{"compound": "chalcopyrite As2SiZn", "method": "LDA", "cell volume V (16 atoms) [Å³]": 332.0}
{"compound": "GaLaOSe2", "space_group": "Aem2", "method": "SevenNet-0+D3(BJ) (machine-learned potential)", "cell volume V (Z = 4) [Å³]": 421.4}
{"compound": "Cu4SiSr", "space_group": "Cmmm", "method": "r²SCAN", "cell volume V [Å³]": 188.4, "number of formula units Z": 2, "volume per atom [Å³]": 15.70}
{"compound": "BiCaO5P", "space_group": "P-1", "method": "r²SCAN", "cell volume V [Å³]": 223.5, "number of formula units Z": 2, "volume per atom [Å³]": 13.97}
{"compound": "CaO6SrTiZr", "space_group": "F-43m", "method": "PET-MAD-S 1.6 (machine-learned potential)", "cell volume V [Å³]": 512.3, "number of formula units Z": 4}
{"compound": "Bi2O6Te", "space_group": "Cmce", "method": "MACE-MPA-0+D3(BJ) (machine-learned potential)", "cell volume V (36 atoms) [Å³]": 496.2}
{"compound": "Sb2Se3", "space_group": "P-3m1", "method": "optB88-vdW", "cell volume V (Z = 1) [Å³]": 145.4}
{"compound": "MoNi4", "space_group": "I4/m", "method": "HSE06", "cell volume V (Z = 2) [Å³]": 112.5}
{"compound": "CdO8P2Pt", "space_group": "C2/m", "method": "r²SCAN", "cell volume V [Å³]": 285.4, "number of formula units Z": 2}
{"compound": "GaPSi2", "space_group": "I-42d", "method": "PBEsol", "cell volume V [Å³]": 318.1, "number of atoms in the cell": 16, "volume per atom [Å³]": 19.88}
{"compound": "CoMg2", "space_group": "P6_222", "method": "EAM (force field)", "remark": "doubtful: it relaxed to a cell whose proportions differ from the given one's by over 8%", "cell volume V (Z = 6) [Å³]": 344.3}
{"compound": "Au2Cu4Ni", "space_group": "I4/mmm", "method": "r²SCAN", "cell volume V (14 atoms) [Å³]": 197.5}
{"compound": "CO2 phase III", "method": "rev-vdW-DF2", "cell volume V (12 atoms) [Å³]": 178.1}
{"compound": "Cl6LiMoRb2", "space_group": "P-6m2", "method": "r²SCAN", "cell volume V (Z = 2) [Å³]": 527.4}
{"compound": "BaN2Ti", "space_group": "I-42d", "method": "PBEsol", "cell volume V [Å³]": 265.3, "number of atoms in the cell": 16, "volume per atom [Å³]": 16.58}
{"compound": "CsHoO2", "space_group": "P63/mmc", "method": "r²SCAN", "cell volume V [Å³]": 145.4, "number of formula units Z": 2}
{"compound": "ZrFeSb", "space_group": "P63mc", "method": "SevenNet-0 (machine-learned potential)", "cell volume V (6 atoms) [Å³]": 110.9, "volume per atom [Å³]": 18.49}
{"compound": "CsLiAu2Te2", "space_group": "Cccm", "method": "r2SCAN+rVV10", "cell volume V [Å³]": 748.8, "number of atoms in the cell": 24}
{"compound": "O16PbSn7", "space_group": "Cmmm", "method": "r2SCAN+rVV10", "cell volume V (Z = 2) [Å³]": 586.6}
{"compound": "InLu3O6", "space_group": "Ia-3", "method": "r²SCAN", "cell volume V [Å³]": 1098, "number of formula units Z": 8}
{"compound": "NY3Zn", "space_group": "Pm-3m", "method": "PBEsol", "cell volume V [Å³]": 104.7, "number of atoms in the cell": 5}
{"compound": "Mo3Ta4", "space_group": "P6/mmm", "method": "HSE12s+SOC", "cell volume V (Z = 1) [Å³]": 121.1}
{"compound": "MnBi2VO6", "space_group": "C2/c", "method": "PBE+U", "cell volume V (40 atoms) [Å³]": 518.8, "volume per atom [Å³]": 12.97}
{"compound": "As3MoNi3", "space_group": "Pmm2", "method": "r2SCAN+rVV10", "cell volume V [Å³]": 967.4, "number of atoms in the cell": 70}